Q: What does DFT-HSE06 give for Ti in an interstitial position in Al$_{2}$O$_{3}$ glass (average over sites) (remark: this method missed its lab check; a learned potential made the glass; only 1 of 6 sites gave a value)?
A: The vertical level position in the gap measured from E$_{V}$, charge change +2 to +1 is 5.05 eV, the vertical trap depth below the conduction band edge for q = +2 → +1 is 0.39 eV, the vertical level position in the gap measured from E$_{V}$, charge change +1 to 0 is 5.37 eV and the vertical trap depth below the conduction band edge for q = +1 → 0 is 0.06 eV.

Task: estimate the DFT-HSE06 result for Fe at the Ga position in Ga$_{2}$O$_{3}$ glass (average over sites) (remark: this method missed its lab check; a learned potential made the glass; often inside a band).
Answer: vertical level position in the gap measured from E$_{V}$, charge change 0 to +1 -0.21 eV, vertical trap depth below the conduction band edge for q = 0 → +1 3.97 eV, vertical level position in the gap measured from E$_{V}$, charge change 0 to -1 4.32 eV and vertical trap depth below the conduction band edge for q = 0 → -1 -0.59 eV